First-principles data

crystal & symmetry & method & photon energy at which an insulator's DMFT absorption coefficient reaches 5 μm⁻¹ [eV] & DMFT solar absorptance of an insulating film 200 nm thick [%] & optical absorption coefficient α at λ = 633 nm (DMFT) [per μm] & reflectivity at 633 nm (DMFT) [%] \\
\hline
La3TiO6 & Cmc21 & r2SCAN+DMFT at 600 K with no U on the anions & 4.6 & 42 & 2.1 & 13 \\